DFT results

The (100) face of tetragonal Zr2AuAg in I4/mmm (4.2 Å slab) was studied in HISS (remark: doubtful), where its density of states within about 0.2 eV of the Fermi level equals 0.673 states/eV per atom.
Within DFT (PBEsol), the (010) face of orthorhombic ZrMnP in Pnma (3.6 Å slab) is found to have a density of states within about 0.2 eV of the Fermi level of 0.870 states/eV per atom, a spin polarisation near the Fermi level of -34.98 % and a largest spin moment on one atom of 2.269 μB.
Within BLYP, hexagonal HfOsP in P-62m (in the unit cell of TiOsP) is found to have a density of states within about 0.2 eV of the Fermi level of 0.558 states/eV per atom.
Within DFT (r2SCAN), tetragonal Nb3Ni2 in I4/mmm is found to have a density of states within about 0.2 eV of the Fermi level of 0.902 states/eV per atom.
cubic TiMn2 in Fd-3m (parallel spins) was studied in DFT (LDA), where its density of states within about 0.2 eV of the Fermi level equals 1.628 states/eV per atom and its largest spin moment on one atom equals 0.009 μB.
cubic Ca3GaO in Pm-3m was studied in WC, where its density of states within about 0.2 eV of the Fermi level equals 0.750 states/eV per atom.
Within DFT (PBEsol), TaNbNi3 in P4mm is found to have a density of states within about 0.2 eV of the Fermi level of 0.593 states/eV per atom.
tetragonal Fe3InAl2 in P4/mmm was studied in DFT (PBEsol), where its density of states within about 0.2 eV of the Fermi level equals 1.068 states/eV per atom, its spin polarisation near the Fermi level equals -60.39 %, its shear modulus (Hill average) equals 70.48 GPa, its Young's modulus (Hill average) equals 176.8 GPa, its elastic constant C11 equals 208.1 GPa and its elastic constant C12 equals 107.6 GPa.
Within DFT (r2SCAN), trigonal CrHfWN3 in P3m1 (in the unit cell of CrTiWN3) is found to have a density of states within about 0.2 eV of the Fermi level of 0.403 states/eV per atom.
Within HSE12s, tetragonal MnSiAl2 in I4/mmm is found to have a density of states within about 0.2 eV of the Fermi level of 0.310 states/eV per atom, a spin polarisation near the Fermi level of -0.40 % and a largest spin moment on one atom of 4.262 μB.
tetragonal WTa5Al2 in P-4m2 was studied in DFT (LDA), where its density of states within about 0.2 eV of the Fermi level equals 1.329 states/eV per atom.
tetragonal CaTiIr2Ge in I-4m2 was studied in DFT (r2SCAN), where its density of states within about 0.2 eV of the Fermi level equals 0.629 states/eV per atom.
YBi in Pm-3m (on the lattice of ScBi) was studied in DFT (LDA), where its density of states within about 0.2 eV of the Fermi level equals 1.097 states/eV per atom.
TiSTe in P3m1 (+2.4% biaxial strain in the (0001) plane) was studied in DFT (r2SCAN), where its density of states within about 0.2 eV of the Fermi level equals 0.381 states/eV per atom.
Within WC, the (110) face of Heusler MgNi2In in Fm-3m (8.6 Å slab) is found to have a density of states within about 0.2 eV of the Fermi level of 0.508 states/eV per atom.
HfIr3 in Pm-3m (at 2 GPa) was studied in rSCAN, where its density of states within about 0.2 eV of the Fermi level equals 0.654 states/eV per atom and its mean Fermi velocity equals 5.119 10⁵ m/s.
Within rev-vdW-DF2, hexagonal GaB3N2As2 in P-6m2 (in the unit cell of AlB3N2As2) is found to have a density of states within about 0.2 eV of the Fermi level of 0.277 states/eV per atom.
trigonal TiPtS2Te2 in P3m1 (in the unit cell of SnPtS2Te2) was studied in hybrid DFT (HSE06), where its density of states within about 0.2 eV of the Fermi level equals 0.355 states/eV per atom.
tetragonal Ir2Al3 in I4/mmm (in the unit cell of Co2Al3) was studied in DFT (r2SCAN), where its density of states within about 0.2 eV of the Fermi level equals 0.519 states/eV per atom.
tetragonal YC2 in I4/mmm (+1.8% shear strain between [100] and [001]) was studied in MN15-L, where its density of states within about 0.2 eV of the Fermi level equals 0.245 states/eV per atom and its mean Fermi velocity equals 9.696 10⁵ m/s.
CaMgAu2 in P4/mmm was studied in WC, where its density of states within about 0.2 eV of the Fermi level equals 0.405 states/eV per atom and its mean Fermi velocity equals 8.218 10⁵ m/s.
Within DFT (PBEsol), tetragonal Ba2LiAg3Sn4 in P-4m2 is found to have a density of states within about 0.2 eV of the Fermi level of 0.543 states/eV per atom.
Within DFT (r2SCAN), hexagonal ordered Nb2In0.5Ga0.5C in P-6m2 (under biaxial strain of -0.8% in the (0001) plane) is found to have a density of states within about 0.2 eV of the Fermi level of 0.425 states/eV per atom, an energy relative to the unstrained cell of 1.758 meV/atom and a mean in-plane stress, positive in tension of -2.340 GPa.
Within DFT (PBEsol), ZrGa2-type TiAl2 is found to have a density of states within about 0.2 eV of the Fermi level of 0.439 states/eV per atom.
rhombohedral cobalt metal in R-3m was studied in DFT (r2SCAN), where its density of states within about 0.2 eV of the Fermi level equals 0.844 states/eV per atom, its mean Fermi velocity equals 3.684 10⁵ m/s, its spin polarisation near the Fermi level equals -70.52 % and its largest spin moment on one atom equals 1.818 μB. Experiment gives Co (phase not stated) an ordered moment of 1.71 μB (for Co, net of 3d and 4s parts, neutron diffraction).
Within BLYP, orthorhombic Sr2Ga2Bi in Cmmm is found to have a density of states within about 0.2 eV of the Fermi level of 0.605 states/eV per atom.
orthorhombic LaLu5IrSe2 in Amm2 (in the unit cell of LaLu5IrTe2) was studied in MS-PBEl, where its density of states within about 0.2 eV of the Fermi level equals 0.843 states/eV per atom.
Within MS0, Cs2LiVI6 in P-3m1 (+3% uniaxial strain along [0001], other dimensions held) is found to have a density of states within about 0.2 eV of the Fermi level of 0.515 states/eV per atom, a spin polarisation near the Fermi level of 99.97 % and a largest spin moment on one atom of 2.025 μB.
tetragonal Co2NiAl5 in I4mm was studied in r2SCAN+rVV10, where its density of states within about 0.2 eV of the Fermi level equals 0.511 states/eV per atom.
monoclinic Mo2VTe6 in C2/m was studied in optB88-vdW, where its density of states within about 0.2 eV of the Fermi level equals 0.582 states/eV per atom, its spin polarisation near the Fermi level equals 27.80 % and its largest spin moment on one atom equals 1.718 μB.
rhombohedral Au2ZnSb in R3m was studied in WC, where its density of states within about 0.2 eV of the Fermi level equals 0.361 states/eV per atom and its mean Fermi velocity equals 8.811 10⁵ m/s.
Within SCAN+rVV10, monoclinic V3Co7 in C2/m (under biaxial strain of -1% in the (100) plane) is found to have a density of states within about 0.2 eV of the Fermi level of 0.817 states/eV per atom.